r2SCAN predicts that MnAs4 [C2/m] has a states at the Fermi level per eV per atom of its element (Mn 3d) of 0.60, a states at the Fermi level per eV per atom of its element (As 4s) of 0.043 and a states at the Fermi level per eV per atom of its element (As 4p) of 0.29.
r²SCAN+rVV10 gives RhBrCl2 [C2/m] a field gradient Vzz (Rh) of 1.01 ×10²¹ V/m², a field gradient's asymmetry (Rh) of 0.34, a field gradient Vzz (Br) of -47.0 ×10²¹ V/m², a field gradient's asymmetry (Br) of 0.22, a quadrupole coupling size (Br) of 351 MHz and a highest NQR line (Br) of 177 MHz.